Simulation summary

- Ti2Co3IrIn2 [P4/nmm], double counting: fixed, bands: r2scan, kelvin: 600: r2SCAN+DMFT at 600 K with a fixed double counting magnetic-ion share of the DMFT DOS at the gap edge where that share is smaller (0 if gapless or if a wide band sets the gap) 0.00 %, electronic heat capacity coefficient by DMFT 43.2 mJ/(mol K²)
- InIrNi2B [P4/mmm]: r2SCAN energy above the ground-state hull 64 meV/atom, cohesive energy per atom 5.22 eV atom⁻¹, density of states at the Fermi level 0.43 per eV per atom, γ_bare 5.05 mJ/(mol K²), ρ_calc 11.44 g cm⁻³, formation energy per atom including spin-orbit coupling -0.207 eV atom⁻¹
- CoRuCaAs2 [I-4m2]: PBEsol+DMFT Sommerfeld coefficient γ 5.905 mJ/(mol K²)
- Sn2Pd6Sc [C2/m]: r2SCAN energy above the ground-state hull 29 meV/atom, cohesive energy per atom 4.56 eV atom⁻¹, density of states at the Fermi level 0.34 per eV per atom, γ_bare 7.11 mJ/(mol K²), ρ_calc 10.26 g cm⁻³, formation energy per atom including spin-orbit coupling -0.646 eV atom⁻¹
- AlV2C [R3m]: r2SCAN superconducting gap Δ 0.075 meV, λL 56 nm, SC coherence length (ξ) 680 nm, electronic specific heat coefficient γ including electron-phonon enhancement 9.0 mJ/(K² mol of formula units), total density of states at EF (spin up + spin down) 0.68 per eV per atom, Drude plasma energy 4.2 eV; vs observed: AlV2C (MAX phase, P63/mmc): Sommerfeld coefficient = 9.08 mJ/(mol K²) (low-temperature heat capacity)
- BiTeSe [C2/m]: r2SCAN+rVV10 Cv(50 K) 42.3 J/(mol K), Cv(100 K) 62.4 J/(mol K), Cv(200 K) 71.1 J/(mol K), Cv(298 K) 73.2 J/(mol K), Cv(600 K) 74.4 J/(mol K), Cv(1000 K) 74.7 J/(mol K)
- PtRu3La2Ge4 [P-4m2]: r2SCAN energy above the ground-state hull 21 meV/atom, cohesive energy per atom 5.59 eV atom⁻¹, density of states at the Fermi level 0.46 per eV per atom, γ_bare 10.9 mJ/(mol K²), ρ_calc 9.37 g cm⁻³, formation energy per atom including spin-orbit coupling -0.793 eV atom⁻¹
- antifluorite Li2S: PBEsol wavenumber of the lowest-lying optical phonon at the Brillouin zone centre (negative if imaginary) 334.9 cm-1, coefficient of linear expansion at 300 K averaged over the three principal axes 22.17 10⁻⁶/K, thermodynamic Grüneisen parameter γth at 300 K 1.222, isobaric heat capacity Cp at T = 300 K 63.96 J/(mol K), standard entropy at 298.15 K 59.25 J/(mol K); vs observed: standard entropy = 61 J/(mol K) (298 K)
- AlY2Ca [P4/mmm]: r2SCAN energy above the ground-state hull 89 meV/atom, cohesive energy per atom 3.64 eV atom⁻¹, density of states at the Fermi level 0.72 per eV per atom, γ_bare 6.76 mJ/(mol K²), ρ_calc 3.33 g cm⁻³
- Mg5PdAu4 [P4/mmm]: r2SCAN energy above the ground-state hull 1 meV/atom, cohesive energy per atom 3.27 eV atom⁻¹, density of states at the Fermi level 0.27 per eV per atom, γ_bare 6.4 mJ/(mol K²), ρ_calc 9.85 g cm⁻³, formation energy per atom including spin-orbit coupling -0.640 eV atom⁻¹
- AlZn3Sc6 [P2_1/m]: r2SCAN energy above the ground-state hull 54 meV/atom, cohesive energy per atom 3.53 eV atom⁻¹, density of states at the Fermi level 0.74 per eV per atom, γ_bare 17.5 mJ/(mol K²), ρ_calc 4.11 g cm⁻³
- Sr5Cr3O12F [P21]: r2SCAN+U Cv(50 K) 99 J/(mol K), Cv(100 K) 225 J/(mol K), Cv(200 K) 353 J/(mol K), Cv(298 K) 414 J/(mol K), Cv(600 K) 485 J/(mol K), Cv(1000 K) 508 J/(mol K)
- SrCaCoP2O8 [P-1]: r2SCAN+U vibrational contribution to the entropy at 50 K 17 J/(mol K), vibrational contribution to the entropy at 100 K 64 J/(mol K), vibrational contribution to the entropy at 200 K 160 J/(mol K), vibrational contribution to the entropy at 298 K 240 J/(mol K), vibrational contribution to the entropy at 600 K 420 J/(mol K), vibrational contribution to the entropy at 1000 K 572 J/(mol K)
- Zr2CTe [P6_3/mmc]: r2SCAN energy above the ground-state hull 0.0 meV/atom, cohesive energy per atom 6.37 eV atom⁻¹, density of states at the Fermi level 0.21 per eV per atom, γ_bare 1.96 mJ/(mol K²), ρ_calc 7.33 g cm⁻³, formation energy per atom including spin-orbit coupling -1.047 eV atom⁻¹
- CsGd2Ag3Se5 [Cmcm]: r2SCAN+rVV10 Cv(50 K) 139 J/(mol K), Cv(100 K) 220 J/(mol K), Cv(200 K) 258 J/(mol K), Cv(298 K) 267 J/(mol K), Cv(600 K) 273 J/(mol K), Cv(1000 K) 274 J/(mol K)
- NiCo3 [Pm-3m]: PBEsol+DMFT Sommerfeld coefficient γ 79.96 mJ/(mol K²)
- D019 SnFe3 [P6_3/mmc], -2.4% biaxial strain in the (0001) plane: PBEsol+DMFT Sommerfeld coefficient γ 151.64 mJ/(mol K²)
- Cr3Al2O12 [R-3]: r2SCAN, harmonic ω_upper/ω_lower of the lowest phonon gap (r2SCAN, 1 if none) 1.05, r2SCAN zero-point vibrational energy 84.8 meV/atom, r2SCAN vibrational entropy at 298 K 291 J/(mol K)
- Mn7Ba3O10 [Pmmm], element: O: harmonic phonons (r2SCAN+U, with PBEsol+U's Born charges) ratio of upper to lower edge of the lowest phonon band gap (r2SCAN+U, 1 if no gap) 1, zero-point energy (r2SCAN+U) 46.3 meV/atom, S_vib (298 K, r2SCAN+U) 516 J/(mol K), phonon heat capacity at 298 K in the harmonic approximation (r2SCAN+U) 434 J/(mol K), oxygen phonon band centre calculated with r2SCAN+U 333 cm-1, average O force constant from r2SCAN with a Hubbard U correction 117 N/m
- Ti2PbO6 [C2/m]: r2SCAN vibrational contribution to the entropy at 50 K 11.7 J/(mol K), vibrational contribution to the entropy at 100 K 41.4 J/(mol K), vibrational contribution to the entropy at 200 K 111.6 J/(mol K), vibrational contribution to the entropy at 298 K 172.8 J/(mol K), vibrational contribution to the entropy at 600 K 306.9 J/(mol K), vibrational contribution to the entropy at 1000 K 415.8 J/(mol K)
- PtCo4Ti [F-43m], -1.5% biaxial strain in the (111) plane, other dimensions held: PBEsol+DMFT Sommerfeld coefficient γ 67.50 mJ/(mol K²)
- NiLi2CuO4 [P2/m]: PBEsol+DMFT Sommerfeld coefficient γ 27.512 mJ/(mol K²)
- Ga2Pd2YLa [P-3m1]: r2SCAN energy above the ground-state hull 32 meV/atom, cohesive energy per atom 4.54 eV atom⁻¹, density of states at the Fermi level 0.82 per eV per atom, γ_bare 11.64 mJ/(mol K²), ρ_calc 7.52 g cm⁻³
- NiMnScSi2 [I-4m2]: r2SCAN energy above the ground-state hull 42 meV/atom, cohesive energy per atom 4.91 eV atom⁻¹, density of states at the Fermi level 0.46 per eV per atom, γ_bare 5.35 mJ/(mol K²), ρ_calc 4.89 g cm⁻³